First-principles data

| formula | space group | case | method | avg. surface energy γs [J/m^2] | tensile surface stress averaged over both faces and all in-plane directions [N/m] |
|---|---|---|---|---|---|
| ScMnZnS4(001) surface | Imma, no. 74 | outermost layer 2 S, subsurface 2 Sc and, on the other side, outermost layer Zn, subsurface Mn2S4 | r²SCAN | 0.57 | 1.4 |
| Pd5Ge(001) surface | C2/m, no. 12 | outermost layer 2 Pd, subsurface Pd and, on the other side, outermost layer Pd, subsurface Ge | r²SCAN | 1.51 | 1.1 |
| GaZn2RuBa(001) surface | P4/mmm, no. 123 | outermost layer BaGa, subsurface RuZn2 and, on the other side, outermost layer RuZn2, subsurface BaGa | r²SCAN | 1.11 | 0.7 |
| half-Heusler BiNiSc(100) surface | F-43m, no. 216 | outermost layer Ni, subsurface ScBi and, on the other side, outermost layer ScBi, subsurface Ni | r²SCAN | 1.40 | 0.4 |